formula, symmetry, system, functional, remark, result
Li2TaNbO6, Amm2, -, PBEsol, -, hole mass (harmonic mean over directions) 3.179 m_e; shear modulus (Hill average) 18.50 GPa; Young's modulus (Hill average) 51.17 GPa; Poisson's ratio (Hill average) 0.383; longitudinal speed of sound in a polycrystal 4.609 km/s
CaRu2Al10, Cmcm, "(110) surface plane, terminated by 2 Al over Al", r²SCAN, -, work function 4.3 eV
Sr2Ca2Cu3GaO9, Ima2, -, r²SCAN, -, states at the Fermi level per eV per atom of its element (Sr 4d) 0.006; states at the Fermi level per eV per atom of its element (Ca 3d) 0.005; states at the Fermi level per eV per atom of its element (Cu 3d) 0.42; states at the Fermi level per eV per atom of its element (Ga 4s) 0.002; states at the Fermi level per eV per atom of its element (Ga 4p) 0.004; states at the Fermi level per eV per atom of its element (O 2p) 0.14
C3H10Cu2N14, P-1, -, r2SCAN+rVV10, -, nearest neighbours (N–H) 1.02 Å; nearest neighbours (C–H) 1.09 Å; nearest neighbours (N–N) 1.14 Å; nearest neighbours (Cu–N) 1.94 Å
NbCrN/3C-SiC(100) interface, -, -, r2SCAN with HSE06 band edges, this method failed its lab check, electron barrier 0.40 eV; hole barrier 1.82 eV
SrCuAuSi2, I-4m2, -, r²SCAN, -, formation energy -0.5 eV/atom
ScZr2NiIr2Al3, Amm2, -, r²SCAN, -, states at Fermi level with spin-orbit coupling 0.59 per eV per atom; cohesive energy with spin-orbit coupling 5.71 eV/atom
Y4CPS2, P2/m, -, r²SCAN, "metallic, and in good metals electrons carry most of the heat", bulk over shear modulus 1.41; longitudinal sound speed 6.47 km/s; transverse sound speed 3.91 km/s; mean sound speed 4.32 km/s; Debye temperature 469 K; minimum lattice thermal conductivity 1.1 W/(m K)
ScIr2Al, P4/mmm, -, r²SCAN, -, "electrons per atom (filled shells, Sc 3d) 1.9; band centre from the Fermi level (filled shells, Sc 3d) -3.52 eV; electrons per atom (filled shells, Ir 5d) 8.1; band centre from the Fermi level (filled shells, Ir 5d) -3.43 eV; electrons per atom (filled shells, Al 3p) 2.3; band centre from the Fermi level (filled shells, Al 3p) -4.40 eV"
Ag5(BF4)F4, I-4, -, r²SCAN, -, electronic permittivity 3.05; ionic permittivity 6.66; refractive index 1.75; birefringence 0.014; reflectance below the gap 0.074; electronic polarisability 19.9 Å³ per formula unit
Gd3NbO7, Pnma, -, r²SCAN, -, hole mass (along b) 1.3 m_e; hole mass (along c) 4.9 m_e; hole mass (along a) 6.3 m_e
HgZnS2, I-42d, holes, r2SCAN + spin-orbit coupling, "The undoped crystal's own electrons and holes change the coefficient by 10 μV/K or more up to 10¹⁸ per cm³ at 900 K, and the second set's often at heavier doping and lower temperature too. Those values hang on the gap, and on giving electrons and holes the same relaxation time. r2SCAN usually makes a gap too narrow. HSE06 gives these bands a gap of 1.62 eV", highest power factor over relaxation time (300 K) 14 ×10¹⁰ W/(m K² s); highest power factor over relaxation time (600 K) 40 ×10¹⁰ W/(m K² s); highest power factor over relaxation time (900 K) 70 ×10¹⁰ W/(m K² s)